B₂Mn₅NbSc₂ (space group P4/mbm) by r2SCAN meta-GGA => magnetisation 0.88 T, spin polarisation at Fermi level -32 %
GaO₁₂Ru₂Sr₆ (space group C2/m) by r2SCAN meta-GGA (remark: may be too low, without LO-TO splitting) => highest phonon frequency 773 cm-1